{"compound": "BeZn₂S₃", "space_group": "Cc", "method": "r2SCAN+rVV10", "unit cell volume (24 atoms) [Å³]": 421.2, "volume per atom [Å³]": 17.55}